Computed values

ZnMgGe2O6 in C2/c was studied in DFT-r2SCAN, where its RMS atomic displacement (Ge, a axis, 298 K) equals 0.065 Å, its u_rms(Ge) along b at 298 K equals 0.068 Å, its u_rms of Ge along c at 298 K equals 0.066 Å, its RMS atomic displacement (O, a axis, 298 K) equals 0.081 Å, its u_rms(O) along b at 298 K equals 0.081 Å and its u_rms of O along c at 298 K equals 0.078 Å. In5AuTe8 in C2 was studied in r²SCAN+rVV10, where its RMS atomic displacement (Te, a axis, 298 K) equals 0.132 Å, its u_rms(Te) along b at 298 K equals 0.133 Å and its u_rms of Te along c at 298 K equals 0.130 Å. yttrium pentaphosphate (YP5O14) in C2/c was studied in DFT-r2SCAN, where its RMS atomic displacement (Y, a axis, 298 K) equals 0.074 Å, its u_rms(Y) along b at 298 K equals 0.073 Å, its u_rms of Y along c at 298 K equals 0.072 Å, its RMS atomic displacement (P, a axis, 298 K) equals 0.075 Å, its u_rms(P) along b at 298 K equals 0.080 Å and its u_rms of P along c at 298 K equals 0.078 Å. BaGeSiS4 in P21/m was studied in r²SCAN+rVV10, where its RMS atomic displacement (Ba, a axis, 298 K) equals 0.113 Å, its u_rms(Ba) along b at 298 K equals 0.129 Å, its u_rms of Ba along c at 298 K equals 0.116 Å, its RMS atomic displacement (Ge, a axis, 298 K) equals 0.105 Å, its u_rms(Ge) along b at 298 K equals 0.129 Å and its u_rms of Ge along c at 298 K equals 0.128 Å. ScNiON in P4/mmm was studied in DFT-r2SCAN, where its u_rms of N along c at 298 K equals 0.068 Å and its u_rms,⊥c(N, 298 K) equals 0.060 Å. alpha-triniobium octabromide was studied in r²SCAN+rVV10, where its u_rms of Nb along c at 298 K equals 0.099 Å, its u_rms,⊥c(Nb, 298 K) equals 0.080 Å, its u_rms of Br along c at 298 K equals 0.116 Å and its u_rms,⊥c(Br, 298 K) equals 0.100 Å. Within DFT-r2SCAN, CrLiRbO4 in P31c is found to have a u_rms of O along c at 298 K of 0.164 Å and a u_rms,⊥c(O, 298 K) of 0.156 Å. nickel phosphorus trisulfide (NiPS3) in R-3 was studied in r²SCAN+rVV10, where its u_rms of Ni along c at 298 K equals 0.121 Å, its u_rms,⊥c(Ni, 298 K) equals 0.086 Å, its u_rms of P along c at 298 K equals 0.104 Å, its u_rms,⊥c(P, 298 K) equals 0.075 Å, its u_rms of S along c at 298 K equals 0.112 Å and its u_rms,⊥c(S, 298 K) equals 0.085 Å.